{"formula": "Ba8Pt3Pd2", "sg": "C2/m", "xc": "DFT (r2SCAN)", "cell volume V (Z = 2) [Å³]": 1057, "volume per atom [Å³]": 40.64}
{"formula": "Sn5S3Se7", "sg": "Cm, No. 8", "xc": "PBE+D3(BJ)", "volume of the conventional unit cell (30 atoms) [Å³]": 742.2, "volume per atom [Å³]": 24.74}
{"formula": "Cd3HgSeS3", "sg": "Ima2", "xc": "MACE-MPA-0 (machine-learned potential)", "unit cell volume [Å³]": 878.5, "number of formula units Z": 4}
{"formula": "NiSi (nickel monosilicide)", "sg": "P4/nmm, No. 129", "xc": "hybrid DFT (HSE06)", "volume of the conventional unit cell [Å³]": 45.36, "number of atoms in the cell": 4}
{"formula": "La4Sc4SeS", "sg": "C2/m, No. 12", "xc": "SevenNet-l3i5 (machine-learned potential)", "conventional cell volume [Å³]": 531.6, "number of atoms in the cell": 20}
{"formula": "LiTiCoSn", "sg": "F-43m, No. 216", "xc": "DFT (r2SCAN)", "volume of the unit cell [Å³]": 223.2, "number of atoms in the cell": 16}
{"formula": "double perovskite cesium sodium lanthanum chloride", "xc": "CHGNet 0.3.0+D3(BJ) (machine-learned potential)", "volume of the conventional unit cell [Å³]": 1324, "number of atoms in the cell": 40}
{"formula": "Heusler Co2MnGa", "sg": "Fm-3m", "xc": "DFT (r2SCAN)", "conventional cell volume [Å³]": 183.0, "number of atoms in the cell": 16}
{"formula": "Zn3O2Se", "sg": "P21, No. 4", "xc": "r2SCAN+rVV10", "volume of the conventional unit cell [Å³]": 1096, "number of formula units Z": 12}
{"formula": "Ag2LuGaSe2Te2", "sg": "C2", "xc": "PET-MAD-S 1.6 (machine-learned potential)", "cell volume (16 atoms) [Å³]": 476.2}
{"formula": "Ruddlesden-Popper Sr2MoO4", "xc": "DFT (r2SCAN)", "unit cell volume [Å³]": 198.4, "number of atoms in the cell": 14}
{"formula": "TlAg2VO4", "sg": "I-42m, No. 121", "xc": "DFT (r2SCAN)", "unit cell volume (Z = 2) [Å³]": 249.9, "volume per atom [Å³]": 15.62}
{"formula": "ScPt2In7", "sg": "I4/mmm", "xc": "DFT (r2SCAN)", "unit cell volume [Å³]": 442.8, "number of atoms in the cell": 20}
{"formula": "SnGeSi2O8", "sg": "Pmmm, No. 47", "xc": "DFT-PBE", "unit cell volume [Å³]": 115.8, "number of formula units Z": 1, "volume per atom [Å³]": 9.652}
{"formula": "delafossite LaCuO2", "sg": "R-3m, No. 166", "xc": "hybrid DFT (HSE06)", "unit cell volume (hexagonal axes, Z = 3) [Å³]": 217.0}
{"formula": "CdHg3S3Se", "sg": "Amm2, No. 38", "xc": "PET-OMat-S+D3(BJ) (machine-learned potential)", "unit cell volume [Å³]": 425.7, "number of atoms in the cell": 16, "volume per atom [Å³]": 26.60}
{"formula": "SO2Cl2", "sg": "Fdd2", "xc": "SevenNet-l3i5+D3(BJ) (machine-learned potential)", "cell volume (Z = 8) [Å³]": 852.8}
{"formula": "CaZn2Al2", "sg": "Fmmm, No. 69", "xc": "hybrid DFT (HSE06)", "conventional cell volume (Z = 4) [Å³]": 390.1}
{"formula": "YCo4Sn2Ge4", "sg": "I-42m, No. 121", "xc": "DFT (r2SCAN)", "volume of the unit cell [Å³]": 357.3, "number of atoms in the cell": 22, "volume per atom [Å³]": 16.24}
{"formula": "Ta4VC2N3", "sg": "P3m1, No. 156", "xc": "SevenNet-0 (machine-learned potential)", "unit cell volume (Z = 1) [Å³]": 109.3}
{"formula": "Zn2SeS", "sg": "P-4m2, No. 115", "xc": "DFT (r2SCAN)", "cell volume (4 atoms) [Å³]": 84.44}
{"formula": "VFeCoSn", "sg": "F-43m, No. 216", "xc": "DFT-PBEsol", "unit cell volume [Å³]": 207.6, "number of formula units Z": 4}
{"formula": "Hf6Sb2As", "sg": "P-62m", "xc": "DFT (r2SCAN)", "unit-cell volume [Å³]": 187.7, "number of formula units Z": 1, "volume per atom [Å³]": 20.85}
{"formula": "TaCo4Al3", "sg": "I4/mmm, No. 139", "xc": "DFT (r2SCAN)", "unit cell volume (Z = 2) [Å³]": 195.2, "volume per atom [Å³]": 12.20}